Task: estimate the vdW-DF result for Mo2SSe3 (P3m1, #156).
Answer: unit cell volume 133.6 Å³ and number of formula units Z 1

Task: estimate the DFT (r2SCAN) result for HfRuIrGa (F-43m, #216).
Answer: unit cell volume 244.1 Å³ and number of atoms in the cell 16

Task: estimate the PET-OMat-S (machine-learned potential) result for HfRhNiCu (Pmmm, #47).
Answer: unit cell volume 56.28 Å³ and number of atoms in the cell 4

Task: estimate the vdW-DF-cx result for Ti3IrO (Cmcm).
Answer: unit cell volume 263.8 Å³ and number of formula units Z 4

Q: What does DFT-PBE give for HfSn3O8 (P-42m)?
A: The cell volume V (12 atoms) is 140.7 Å³.

Q: What does DFT (r2SCAN) give for Li4Sr4Ga3AlN8 (P-1)?
A: The volume of the conventional unit cell is 518.4 Å³ and the number of formula units Z is 2.

Task: estimate the r²SCAN+U result for PbCo2H3O2(PO4)2 (P-1, #2).
Answer: volume of the unit cell (Z = 1) 182.5 Å³ and volume per atom 10.14 Å³

Task: estimate the DFT-PBEsol result for K2TaNbO6 (R3m).
Answer: cell volume V (hexagonal axes) 381.1 Å³, number of formula units Z 3 and volume per atom 12.70 Å³